## monoclinic Zr₆Ir₅Pd (P2/m)
r²SCAN results
absorption cross section per unit volume of a small sphere in water from 400 to 700 nm: 17 μm²/μm³
absorption cross section per unit volume of a small sphere in water from 700 to 1350 nm: 4.9 μm²/μm³

## monoclinic La₄Ni₂N (C2/m)
r²SCAN results
absorption cross section per unit volume of a small sphere in water from 400 to 700 nm: 18 μm²/μm³
absorption cross section per unit volume of a small sphere in water from 700 to 1350 nm: 6.3 μm²/μm³